Ni2RhZnN (P4/mmm) by DFT-r2SCAN => optical absorption per unit volume of a small spherical particle in water between 400 and 700 nm 21 μm²/μm³, optical absorption per unit volume of a small spherical particle in water between 700 and 1350 nm 7.7 μm²/μm³
monoclinic TiV3O9(110) surface (C2/c), outermost layer O, subsurface O and O and, on the other side, outermost layer O, subsurface V by DFT-r2SCAN => averaged surface energy E_surf 0.63 J/m², average isotropic surface stress (positive = tensile) 0.6 N/m
monoclinic KZnMnBr5 (C2/c) by r2SCAN+U+rVV10 => energy above the convex hull 24 meV per atom, ρ_calc 3.89 g/cm3
monoclinic In5Te6 (C2/m) by r2SCAN+rVV10 => rigidity modulus 23.0 GPa, elastic modulus (E) 58.7 GPa, Poisson's ratio 0.28, ρ_calc 6.65 g/cm3, bulk modulus −V(∂P/∂V) 43.6 GPa, universal anisotropy 0.26
tetragonal YAu2 (I4/mmm) by DFT-r2SCAN => Im ε_inter at ħω = 3 eV 13, Im ε_inter at ħω = 5 eV 7.4
tetragonal SrAg2GaSn (I4mm) by DFT-r2SCAN => electronic DOS in a window of about ±0.2 eV centered on the Fermi energy 0.409 states/eV per atom, Drude plasma energy ħω_p averaged over directions 5.476 eV, Drude ħω_p (ab-plane component) 4.867 eV, intraband plasma frequency ω_p (E ∥ c) 6.526 eV, product of resistivity and electron mean free path, averaged over directions 14.28 10⁻¹⁶ Ω m², (ρλ)_ab 16.47 10⁻¹⁶ Ω m²
cubic ordered Hg0.25Zn0.75S (P-43m) by B3LYP+SOC => computed E_g 2.4 eV
monoclinic KBaCrS4 (P21/m) by r2SCAN+rVV10 => V_zz(K) -0.94 ×10²¹ V/m², asymmetry parameter of the electric field gradient at K 0.39, size of the K NMR quadrupolar coupling C_Q 1.37 MHz, highest K NQR frequency 0.704 MHz, V_zz(Ba) -4.94 ×10²¹ V/m², asymmetry parameter of the electric field gradient at Ba 0.51
trigonal BaMg5Bi4 (P-3m1), point defect Bi_{i} by DFT-HSE06 => trap level E_t − E_v (0/+1) 0.45 eV, trap depth E_c − E_t (0/+1) 0.14 eV, trap level E_t − E_v (−1/0) 0.55 eV, trap depth E_c − E_t (−1/0) 0.04 eV
orthorhombic KYbPS4 (Pnma) by r2SCAN+rVV10 => nearest-neighbour P–S distance 2.04 Å, nearest-neighbour Yb–S distance 2.81 Å, nearest-neighbour K–S distance 3.18 Å
Ca3PN(100) grown on tellurium dioxide (101) by r2SCAN+rVV10 => ideal work of separation (W_sep) 1.97 J/m², shortest nearest-neighbour distance across the interface 1.89 Å, interface dipole potential step ΔV -0.95 eV
monoclinic SrBr2·2H2O (C2/c) by DFT-HSE06 => computed lowest direct bandgap 5.49 eV, computed SOC-corrected band gap 5.31 eV, computed minimum direct band gap with spin-orbit coupling 5.33 eV
Ba2Y(CO3)2F3 (Pbcn), Y on Ba's site by r2SCAN with HSE06 band edges => full width at half maximum of the emission band at 300 K for hole capture at charge -1 1.02 eV
Y2P4O13 (C2221), holes by HSE06 + SOC => thermoelectric power (TEP) at 300 K with doping of 1e+18 per cubic centimetre 698 uV/K, thermoelectric power (TEP) at 300 K with doping of 1e+19 per cubic centimetre 500 uV/K, thermoelectric power (TEP) at 300 K with doping of 1e+20 per cubic centimetre 303 uV/K, thermoelectric power (TEP) at 300 K with doping of 1e+21 per cubic centimetre 114 uV/K
trigonal SrMg2Bi2 (P-3m1), point defect Dy_{Sr} by DFT-HSE06 (remark: 4f levels left out) => trap level E_t − E_v (0/+1) 1.13 eV, trap depth E_c − E_t (0/+1) 0.00 eV
monoclinic Ba2LaTaO6 (P21/c), point defect V_{O}, site 4e at 0.2 0.0 0.27 by r2SCAN with HSE06 band edges (remark: further charges may be stable) => trap level E_t − E_v (+1/+2) 3.59 eV, trap depth E_c − E_t (+1/+2) 1.50 eV, trap level E_t − E_v (0/+1) 4.43 eV, trap depth E_c − E_t (0/+1) 0.66 eV
CuHgF5 (P-1), Br substituting for F (next to 2 Cu), 1 in 20 by DFT-r2SCAN => total spin moment m_s of the cell 0.000 μ_B, largest local magnetic moment (spin contribution) 1.077 μ_B
orthorhombic CeFe2Al10 (Cmcm) by r2SCAN+DMFT at 600 K with a fixed double counting and no 4f levels on trivalent Ce => percentage of magnetic-ion-derived states at the poorer edge of the DMFT gap E_g, reported as 0 if E_g is zero or set by a wide band 0.00 %
orthorhombic Ta8Pt (Fmmm) by DFT-r2SCAN => real relative permittivity (n² − k²) at 633 nm -7.1, imaginary dielectric function ε_2(633 nm) 25
orthorhombic PrBO3 by DFT-r2SCAN => frequency ω of the strongest infrared-active mode 1283 cm⁻¹, intensity of the strongest IR band 1166 km/mol, total infrared intensity 3970 km/mol, highest longitudinal-optic (LO) polar mode frequency 1403 cm⁻¹
RhSn4 (Ccce) by DFT-r2SCAN => rhodium 4d occupation number per atom 8.5, Rh 4d-band center vs. E_F (occupied states) -2.74 eV, tin 5s occupation number per atom 1.5, Sn 5s-band center vs. E_F (occupied states) -7.03 eV, tin 5p occupation number per atom 2.4, Sn 5p-band center vs. E_F (occupied states) -3.34 eV
hexagonal Sr6GaN5 (P63/mcm) by HSE06 + SOC => 900 K intrinsic carrier concentration 1.1e+17 cm^-3
orthorhombic HfPd5 (Cmmm) by DFT-r2SCAN => heat of formation -0.6 eV/atom
tetragonal Nb8Pt(100) surface (I4/mmm), 9.7 Å film by DFT-r2SCAN => electronic DOS in a window of about ±0.2 eV centered on the Fermi energy 1.137 states/eV per atom